With r2SCAN, we obtain for Pd9V2Y (space group P4/mmm, tetragonal) an electronic density of states at the Fermi level N(EF) of 0.49 per eV per atom.
With r2SCAN, we obtain for Sc3Ni2Ag (space group P4/mmm) an electronic density of states at the Fermi level N(EF) of 0.67 per eV per atom.
With r2SCAN, we obtain for ScSn6Ta6 (space group P6/mmm, hexagonal) an electronic density of states at the Fermi level N(EF) of 0.16 per eV per atom.
Calculations on CsInSe3Y (space group P2_1/m, monoclinic) with r2SCAN+rVV10 yield an electronic density of states at the Fermi level N(EF) of 0.18 per eV per atom.